{"formula": "monoclinic calcium lanthanum zirconium arsenide CaLa2ZrAs4", "sg": "P2/m", "xc": "r2SCAN+rVV10", "calcium electric field gradient (Vzz) [×10²¹ V/m²]": 0.29, "EFG asymmetry parameter η at the Ca site": 0.65, "Ca quadrupolar coupling magnitude [MHz]": 0.290, "position of the highest-frequency peak in the calcium NQR spectrum [MHz]": 0.059, "zirconium electric field gradient (Vzz) [×10²¹ V/m²]": -3.63, "EFG asymmetry parameter η at the Zr site": 0.24}
{"formula": "monoclinic Pb3S3SeSn", "sg": "Cm", "xc": "HISS", "volume [Å³ per atom]": 27}